According to r²SCAN with HSE06 band edges, O substituting for N (O_{N}) in chalcopyrite BeSiN2 has an ε(+/0) − Ev of 4.80 eV and an Ec − ε(+/0) of 0.07 eV.
According to r²SCAN+U, SrCrF6 [Fm-3m, no. 225] has an energy above the ground-state hull of 43 meV per atom and a ρ of 2.77 g/cc.
According to HSE06 hybrid DFT, PbSiF6 [R-3m] has a theoretical direct band gap of 7.93 eV, a theoretical band gap with SOC of 6.90 eV and a theoretical min. direct gap (incl. SOC) of 7.13 eV.
According to r2SCAN meta-GGA, HfFe4B [P6/mmm, no. 191] has an interband imaginary permittivity ε″ at 0.5 eV of 68, an interband imaginary permittivity ε″ at 0.75 eV of 62, an interband imaginary permittivity ε″ at 1 eV of 44, an interband imaginary permittivity ε″ at 1.25 eV of 36, an interband imaginary permittivity ε″ at 1.5 eV of 29 and an interband imaginary permittivity ε″ at 2 eV of 25.